Calculated properties

Sn-119 Mossbauer data on cubic Rb₃Sn₄Br₁₂ (space group Im3̄) was studied in r²SCAN+rVV10, where its isomer shift against CaSnO3 or SnO2 (Sn) equals 3.67 mm/s, its quadrupole splitting (Sn) equals -0.13 mm/s, its field gradient Vzz (Sn) equals 1.57 ×10²¹ V/m² and its field gradient's asymmetry (Sn) equals 0.00.